Computed values

Crystal; Symmetry; Method; Result
BaNiAuGa2; P4/nmm; r2SCAN meta-GGA; "volume of the unit cell 211.5 Å³; number of formula units Z 2"
NbWTe4; Cm; PBE+D3(BJ); volume of the unit cell (12 atoms) 293.8 Å³
CoAgCu2; Cmmm; DFT (PBE); "volume of the unit cell 106.0 Å³; number of atoms in the cell 8; volume per atom 13.25 Å³"
YNi4Zn2; I4/mmm; r2SCAN meta-GGA; "volume of the unit cell 188.4 Å³; number of atoms in the cell 14"
FeNiCdPb; P4mm; SevenNet-l3i5 (machine-learned potential); "volume of the unit cell 69.47 Å³; number of formula units Z 1"
IrCoGa2; P4/mmm; DFT (PBEsol); "volume of the unit cell (4 atoms) 50.52 Å³; volume per atom 12.63 Å³"
ZrHf4Co; P4/mmm; SevenNet-l3i5 (machine-learned potential); "volume of the unit cell 120.6 Å³; number of formula units Z 1; volume per atom 20.10 Å³"
V4ZnInN2; P-6m2; HSE06 hybrid DFT; "volume of the unit cell 96.81 Å³; number of atoms in the cell 8; volume per atom 12.10 Å³"